Task: estimate the r2SCAN with HSE06 band edges result for a N substitutional on O (NO) in α-silver aluminate.
Answer: E_ZPL (electron capture, initial charge 0) 1.62 eV, relaxation energy for electron capture in charge state 0 0.18 eV, emission maximum assuming radiative electron capture by a center of charge 0 1.44 eV and spectral width of the emission at T = 300 K (e⁻ capture, initial q = 0) 0.23 eV

Q: What does vdW-DF-cx give for Co2PtNi2Al5 [Amm2, orthorhombic]?
A: The net magnetic moment μ is 0.02 μ_B/atom.

Q: What does AM05 give for calcite calcium carbonate?
A: The c33 is 83.7 GPa, the c44 is 32.4 GPa and the c66 is 45.3 GPa.
Measurements on CaCO3 (R-3c) find a C33 of 84 GPa (calcite), a C44 of 32.69 GPa (calcite, single crystal, 300 K) and a C66 of 43.7 GPa (calcite, single crystal).

Task: estimate the PBEsol result for LaPtIrP2 [I-4m2, tetragonal].
Answer: softest optical mode frequency at q = 0 (negative if unstable) 83.91 1/cm, phonon contribution to the basal-plane electrical resistivity at 300 K 88.62 uOhm cm, 300 K lattice-scattering resistivity along c 114.0 uOhm cm, electron-phonon interaction constant lambda 1.124 and electronic mean free path ℓ at 300 K 1.948 nm